1. Sr$_{2}$Cu$_{2}$ZnO$_{2}$Se$_{2}$ (I4/mmm, no. 139), holes in the valence band: r2SCAN + SOC (remark: The undoped crystal's own electrons and holes change the coefficient by 10 μV/K or more up to 10¹⁸ per cm³ at 900 K, and the second set's often at heavier doping and lower temperature too. Those values hang on the gap, and on giving electrons and holes the same relaxation time. r2SCAN usually makes a gap too narrow. HSE06 gives these bands a gap of 1.86 eV) Seebeck coefficient α for a doping density of 1e+18/cm³ at 300 K 577 μV/K, Seebeck coefficient α for a doping density of 1e+19/cm³ at 300 K 381 μV/K, Seebeck coefficient α for a doping density of 1e+20/cm³ at 300 K 203 μV/K, Seebeck coefficient α for a doping density of 1e+21/cm³ at 300 K 78 μV/K
2. ZnPtTeO6 (P-31c), electrons: HSE06 + SOC Seebeck coefficient α for a doping density of 1e+18/cm³ at 300 K -373 μV/K, Seebeck coefficient α for a doping density of 1e+19/cm³ at 300 K -186 μV/K, Seebeck coefficient α for a doping density of 1e+20/cm³ at 300 K -55 μV/K
3. Mg$_{2}$TiTa$_{2}$N$_{6}$ (C2/m, no. 12), mobile electrons: HSE06 + SOC Seebeck coefficient α for a doping density of 1e+18/cm³ at 300 K -441 μV/K, Seebeck coefficient α for a doping density of 1e+19/cm³ at 300 K -250 μV/K, Seebeck coefficient α for a doping density of 1e+20/cm³ at 300 K -117 μV/K, Seebeck coefficient α for a doping density of 1e+21/cm³ at 300 K -47 μV/K
4. Ba2Zn2Bi2O (P63/mmc), holes: r2SCAN + SOC (remark: The undoped crystal's own electrons and holes change the coefficient by 10 μV/K or more up to 10¹⁸ per cm³ at 300 K, up to 10¹⁹ at 600 K and up to 10²⁰ at 900 K, and the second set's often at heavier doping and lower temperature too. Those values, of which some even have their sign reversed, hang on the gap, and on giving electrons and holes the same relaxation time. r2SCAN can close a real gap) Seebeck coefficient α for a doping density of 1e+18/cm³ at 300 K 124 μV/K, Seebeck coefficient α for a doping density of 1e+19/cm³ at 300 K 85 μV/K, Seebeck coefficient α for a doping density of 1e+20/cm³ at 300 K 56 μV/K